DFT results

Task: estimate the r2SCAN result for HfAs2 (hafnium diarsenide) in Pnma.
Answer: E above hull 0.0 meV/atom, cohesive energy 4.88 eV atom⁻¹, total DOS at the Fermi energy 0.09 per eV per atom, unenhanced Sommerfeld coefficient γ 0.63 mJ/(mol K²), mass density 9.66 g cm⁻³ and spin-orbit-corrected formation energy per atom -0.839 eV atom⁻¹

Task: estimate the r2SCAN result for Sc3NiAu2 in P4/mmm.
Answer: E above hull 17 meV/atom, cohesive energy 4.64 eV atom⁻¹, total DOS at the Fermi energy 0.66 per eV per atom, unenhanced Sommerfeld coefficient γ 9.30 mJ/(mol K²), mass density 8.97 g cm⁻³ and spin-orbit-corrected formation energy per atom -0.737 eV atom⁻¹

Task: estimate the r2SCAN result for Y2VPt9 in P4/mmm.
Answer: E above hull 12 meV/atom, cohesive energy 6.20 eV atom⁻¹, total DOS at the Fermi energy 0.66 per eV per atom, unenhanced Sommerfeld coefficient γ 18.8 mJ/(mol K²), mass density 16.77 g cm⁻³ and spin-orbit-corrected formation energy per atom -0.833 eV atom⁻¹

Q: What does r2SCAN give for V12Cr in R-3m?
A: The E above hull is 90 meV/atom, the cohesive energy is 4.49 eV atom⁻¹, the total DOS at the Fermi energy is 0.69 per eV per atom, the unenhanced Sommerfeld coefficient γ is 21.1 mJ/(mol K²) and the mass density is 6.20 g cm⁻³.